Calculated properties

With SCAN+rVV10, we obtain for Rb2Li2ZnCdSe4 (C222, orthorhombic) a hole mass (harmonic mean over directions) of 0.686 m_e.
Calculations on SrSiTeO6 (P-6c2, hexagonal) with mBEEF yield a hole mass (harmonic mean over directions) of 2.771 m_e.
With PBEsol, we obtain for InAl4PSb4 (I-4, tetragonal) a hole mass (harmonic mean over directions) of 0.200 m_e, a shear modulus (Hill average) of 29.62 GPa, a Young's modulus (Hill average) of 75.70 GPa, an elastic constant C11 of 90.13 GPa and an elastic constant C12 of 36.86 GPa.
With PBEsol, we obtain for AgBiSiSe4 (C2, monoclinic) (C2 order) a hole mass (harmonic mean over directions) of 0.677 m_e and an energy relative to the I-4 order of 16.17 meV/atom.
Calculations on Sr2ZrSnO6 (C2/m) with TASK (remark: doubtful) yield a hole mass (harmonic mean over directions) of 1.830 m_e.
With r²SCAN+rVV10, we obtain for CdIn2SiAs4 (I-42m, tetragonal) a hole mass (harmonic mean over directions) of 0.132 m_e.
Calculations on GaGeO3 (P-31m, trigonal) with MVS yield a hole mass (harmonic mean over directions) of 0.923 m_e.
Calculations on LaPdP (lanthanum palladium phosphide) (F-43m, cubic) with AM05 yield a hole mass (harmonic mean over directions) of 0.204 m_e, a shear modulus (Hill average) of 7.47 GPa, a Young's modulus (Hill average) of 21.85 GPa, an elastic constant C11 of 146.0 GPa and an elastic constant C12 of 75.24 GPa.
With PBEsol, we obtain for RuAgF6 (ruthenium silver fluoride) (R-3, rhombohedral) (+1.2% uniaxial strain along [0001]) (remark: doubtful) a hole mass (harmonic mean over directions) of 3.428 m_e.
With mBEEF, we obtain for BaRhO6I (P312, trigonal) a hole mass (harmonic mean over directions) of 4.408 m_e.
With PBEsol+D3, we obtain for CS2 (Cmce, orthorhombic) (at 3 GPa) a hole mass (harmonic mean over directions) of 0.783 m_e.
With TASK, we obtain for Sr3Pb5O8 (I4mm) (on the lattice of Ba3Pb5O8) a hole mass (harmonic mean over directions) of 2.564 m_e.
Calculations on CsKLi2Te2 (cesium potassium lithium telluride) (P-3m1, trigonal) with LDA yield a hole mass (harmonic mean over directions) of 0.618 m_e.
Calculations on Hg3GeO4 (P1, triclinic) (-1.5% biaxial strain in the (100) plane) with LDA yield a hole mass (harmonic mean over directions) of 1.188 m_e.
With HSE06, we obtain for Sn2MnTe2F2 (P-4m2, tetragonal) a hole mass (harmonic mean over directions) of 0.424 m_e and a largest spin moment on one atom of 4.558 μB.
With r²SCAN, we obtain for AgCaAsS4 (I-4, tetragonal) a hole mass (harmonic mean over directions) of 2.045 m_e.
Calculations on ScInSnF6 (P3) with r²SCAN+rVV10 (remark: doubtful) yield a hole mass (harmonic mean over directions) of 3.989 m_e, a shear modulus (Hill average) of 13.19 GPa, a Young's modulus (Hill average) of 32.99 GPa, an elastic constant C11 of 59.05 GPa and an elastic constant C12 of 31.71 GPa.
Calculations on Li4ZnN2 (lithium zinc nitride) (R-3m, rhombohedral) with r²SCAN yield a hole mass (harmonic mean over directions) of 1.218 m_e.
With r²SCAN+D3(BJ)-ATM, we obtain for C18H12N4 (P-1, triclinic) (remark: doubtful) a hole mass (harmonic mean over directions) of 0.810 m_e.
With LAK, we obtain for C5H13Cl3N2Mg (P21) a hole mass (harmonic mean over directions) of 5.211 m_e.
With r²SCAN, we obtain for Cd5Mg3Se4Te4 (R3m, rhombohedral) a hole mass (harmonic mean over directions) of 0.377 m_e.
With LDA, we obtain for CH3GeNO (Pnma) (at 4 GPa) a hole mass (harmonic mean over directions) of 2.345 m_e.
Calculations on InScZnO4 (R3m) with optB86b-vdW yield a hole mass (harmonic mean over directions) of 1.965 m_e.
With r²SCAN+D3(BJ), we obtain for CdHgC2N4 (R-3m, rhombohedral) (1 + 1 superlattice) (remark: doubtful) a hole mass (harmonic mean over directions) of 0.670 m_e.
Calculations on Ag2Se (silver selenide) (Cmcm, orthorhombic) with OFR2 yield a hole mass (harmonic mean over directions) of 0.350 m_e. Experimentally, Ag2Se (P212121) has a hole mass of 0.54 m_e.
With r²SCAN+rVV10, we obtain for BeZnTe2 (beryllium zinc telluride) (Pmc21, orthorhombic) a hole mass (harmonic mean over directions) of 0.351 m_e.
With r²SCAN, we obtain for Sc2NaAgTe4 (scandium sodium silver telluride) (Ima2, orthorhombic) a hole mass (harmonic mean over directions) of 0.504 m_e.
With LDA, we obtain for BaSrCdP2 (Cmc21) (on the lattice of BaSrZnP2) a hole mass (harmonic mean over directions) of 0.310 m_e.
Calculations on RbLuIn2I6 (rubidium lutetium indium iodide) (R3, rhombohedral) with r²SCAN yield a hole mass (harmonic mean over directions) of 0.847 m_e, a shear modulus (Hill average) of 1.78 GPa, a Young's modulus (Hill average) of 5.06 GPa, an elastic constant C11 of 14.94 GPa and an elastic constant C12 of 13.03 GPa.
With r²SCAN, we obtain for BaAl2ZrO6 (R32) (on the lattice of BaAl2TiO6) a hole mass (harmonic mean over directions) of 0.988 m_e.
Calculations on Mg3Hg2Se3Te2 (Cm, monoclinic) with r²SCAN yield a hole mass (harmonic mean over directions) of 0.454 m_e, a shear modulus (Hill average) of 15.05 GPa, a Young's modulus (Hill average) of 40.55 GPa, a Poisson's ratio (Hill average) of 0.347 and a longitudinal speed of sound in a polycrystal of 3.467 km/s.
With r²SCAN, we obtain for Cs2N3I (P4/mbm, tetragonal) (remark: doubtful) a hole mass (harmonic mean over directions) of 4.438 m_e.